Computed values

hybrid DFT (HSE06) gives RbCdIrI₂Br₂Cl₂ [P1] a highest zone-center phonon frequency of the computed cell of 314.7 cm-1 and an alloy formation enthalpy from the C2 parent compounds RbCdIrBr₄Cl₂ and RbCdIrI₄Cl₂ of -2.941 meV per atom.